Compound; Space group; Method; Result
C₆H₁₂Cl₂HgN₄O₃; P-1; r²SCAN+rVV10; "mean Bader effective charge Q_B of Hg 0.97 e; mean Bader effective charge Q_B of C 0.93 e; mean Bader effective charge Q_B of O -1.25 e; mean Bader effective charge Q_B of N -1.27 e; mean Bader effective charge Q_B of H 0.28 e; mean Bader effective charge Q_B of Cl -0.55 e"
C₄H₁₂Mo₅N₂O₁₆; C2/c; r²SCAN+U+rVV10; "mean Bader effective charge Q_B of N -1.14 e; mean Bader effective charge Q_B of H 0.24 e; mean Bader effective charge Q_B of Mo 2.84 e; mean Bader effective charge Q_B of C 0.30 e; mean Bader effective charge Q_B of O -1.00 e"